Q: What does Boltzmann equation in r2SCAN+U give for monoclinic BaO8V3 (P2_1/m, No. 11) (remark: without scattering by spins)?
A: The lattice thermal conductivity anisotropy κ_max/κ_min at 300 K (r2SCAN+U, BTE) is 2.28, the smallest principal value of the lattice thermal conductivity tensor at 300 K from the Boltzmann transport equation with r²SCAN+U is 0.88 W m-1 K-1, the r2SCAN+U BTE lattice thermal conductivity κ_lat at 300 K, averaged over x, y and z is 1.39 W m-1 K-1 and the r2SCAN+U direction-averaged lattice thermal conductivity κL for 50 nm grains at 300 K is 1.3 W m-1 K-1.